Computed values

DFT-HSE06 gives the neutral Cd vacancy (V_Cd) (site 1 of 3) in ordered Cd0.5Hg0.5Te (Pm) (24-atom supercell, referenced to the pure elements) (remark: doubtful: it includes the strain energy of another functional's geometry) a defect formation energy of 3.23 eV.
DFT-PBEsol predicts that the neutral Pd vacancy (V_Pd) (site 1 of 2) in Pt12Pd3Ga (P4/mmm) (32-atom supercell, referenced to the pure elements) has a defect formation energy of 0.98 eV.
DFT-r2SCAN predicts that the neutral Nb vacancy (V_Nb) in M-fergusonite LuNbO4 (niobium chemical potential at its upper limit) (remark: ends as O on Nb's site beside a vacancy of O) has a defect formation energy of 14.18 eV.
MACE-MPA-0 (machine-learned potential) predicts that a neutral Al-on-Ti antisite (Al_Ti) in Ti2MoAl (P4/mmm) (32-atom supercell, referenced to the pure elements) has a defect formation energy of 0.15 eV.
DFT-r2SCAN predicts that the neutral Ru vacancy (Vac_Ru) in Zr2V3Ru (P63/mmc) (ruthenium chemical potential at its upper limit) has a defect formation energy of 4.44 eV.
PET-OMat-S (machine-learned potential) gives a neutral Au-on-Ag antisite (Au_Ag) in Au2AgSn (P4/mmm) (32-atom supercell, referenced to the pure elements) a defect formation energy of 0.03 eV.
DFT-r2SCAN gives the neutral Ag vacancy (V_Ag) (site 6 of 7) in AuAg12Sn3 (Amm2) (32-atom supercell, referenced to the pure elements) a defect formation energy of 0.64 eV.
DFT-r2SCAN predicts that the neutral Rh vacancy (V_Rh) in Ti3Rh5 (Pbam) (Wyckoff position 4h (0.19, 0.11, 0.5), in the Rh-rich limit) has a defect formation energy of 2.03 eV.
DFT-PBEsol predicts that neutral interstitial H (H_i) in Sr3P2 (P-3m1) (30-atom supercell, P-rich conditions) has a defect formation energy of 0.60 eV.
PET-OMat-S (machine-learned potential) gives the neutral S vacancy (Vac_S) (site 2 of 9) in Hf4VS9Te (P3m1) (45-atom supercell, referenced to the pure elements) (remark: doubtful: it includes the strain energy of another functional's geometry) a defect formation energy of 3.29 eV.
SevenNet-l3i5 (machine-learned potential) predicts that the neutral Se vacancy (V_Se) (site 2 of 3) in a sheet of Hf2Pt2S3Se5 (36-atom supercell, referenced to the pure elements) has a defect formation energy of 0.92 eV.
DFT-r2SCAN predicts that a neutral H interstitial in BaCuZnAl (R3m) (32-atom cell, from the pure elements) has a defect formation energy of -0.75 eV.
PET-OMat-S (machine-learned potential) predicts that a neutral Rh-on-La antisite (Rh_La) in LaYRh4Si4 (P4/mmm) (40-atom supercell, referenced to the pure elements) has a defect formation energy of 2.72 eV.
DFT-PBEsol predicts that neutral interstitial H (H_i) in BaPdN (P42/mmc) (24-atom supercell, referenced to the pure elements) has a defect formation energy of 0.15 eV.
DFT-r2SCAN predicts that the neutral Sn vacancy (V_Sn) in Ti3Sn7O20 (Cmmm) (lattice site 4l, (x, y, z) = (0, 0.5, 0.1), tin-rich environment) has a defect formation energy of 10.40 eV.
r2SCAN+D4+SOC predicts that a neutral Hg-on-S antisite (Hg_S) (site 1 of 4) in Hg2Zn5S4Se3 (Cm) (42-atom supercell, referenced to the pure elements) (remark: doubtful: it includes the strain energy of another functional's geometry) has a defect formation energy of 4.29 eV.
DFT-r2SCAN gives the neutral Pd vacancy (V_Pd) (site 3 of 4) in ZrPd9Sb2 (P4/mmm) (24-atom supercell, referenced to the pure elements) a defect formation energy of 1.06 eV.
DFT-PBEsol gives the neutral Rh vacancy (V_Rh) (next to 12 Rh) in WRh7 (Fm-3m) (32-atom supercell, Rh-rich conditions) (remark: doubtful) a defect formation energy of 2.10 eV.
DFT-r2SCAN predicts that a neutral W-on-Be antisite (W_Be) (site 2 of 2) in C14 Be2W (36-atom supercell, Be-rich conditions) has a defect formation energy of 4.81 eV.
DFT-r2SCAN gives the neutral Y vacancy (V_Y) in YRu4Sn6 (I-42m) (yttrium chemical potential at its upper limit) a defect formation energy of 4.24 eV.
r2SCAN+rVV10 gives the neutral Te vacancy (V_Te) in GeSb2Te4 (R3m) (under Te-rich growth conditions, 3a site at x = 0, y = 0, z = 0.11) a defect formation energy of 1.52 eV.
DFT-r2SCAN predicts that the neutral Cu vacancy (V_Cu) in Zr4CuC2N (R-3m) (32-atom supercell, referenced to the pure elements) has a defect formation energy of 0.66 eV.
PET-OMat-S (machine-learned potential) gives a neutral vanadium-on-Hf antisite in HfV3Ga2N2 (P3m1) (32-atom supercell, referenced to the pure elements) a defect formation energy of 0.56 eV.
DFT-r2SCAN gives the neutral Ca vacancy (V_Ca) in β-CaSiO3 (P-1) (2i site at (0.03, 0.25, 0.01), Ca-rich conditions) a defect formation energy of 11.28 eV.
r2SCAN+D3(BJ)-ATM+SOC predicts that a neutral B interstitial in Sr2Rh5Zn5 (Pmmm) (24-atom cell, from the pure elements) (remark: doubtful: it includes the strain energy of another functional's geometry) has a defect formation energy of 0.21 eV.
DFT-HSE06 gives the neutral Ti vacancy (V_Ti) (site 2 of 6) in Ti4O (Pmmm) (30-atom supercell, Ti-rich conditions) (remark: doubtful: it includes the strain energy of another functional's geometry) a defect formation energy of 4.04 eV.
r2SCAN+rVV10 gives a neutral Ge-on-Ni antisite (Ge_Ni) in SrNiGe2 (R-3m) (32-atom supercell, referenced to the pure elements) a defect formation energy of 1.40 eV.
DFT-r2SCAN predicts that the neutral Sc vacancy (V_Sc) (site 2 of 2) in Sc4SnC2Se (P-6m2) (32-atom supercell, referenced to the pure elements) has a defect formation energy of 5.91 eV.
DFT-r2SCAN predicts that the neutral N self-interstitial (N_i) in Zr4InGeN2 (P-6m2) (32-atom supercell, referenced to the pure elements) has a defect formation energy of 0.16 eV.
DFT-PBEsol gives the neutral Tb vacancy (V_Tb) in TbCuSi (P63/mmc) (24-atom supercell, referenced to the pure elements) a defect formation energy of 4.17 eV.
optPBE-vdW predicts that a neutral Li interstitial in MgVO2 (C2/m) (32-atom cell, from the pure elements) (remark: doubtful: it includes the strain energy of another functional's geometry) has a defect formation energy of 4.73 eV.
PET-MAD-S 1.6 (machine-learned potential) gives a neutral Al-on-Ti antisite in TiRu2Al (P4/mmm) (32-atom cell, from the pure elements) a defect formation energy of 0.26 eV.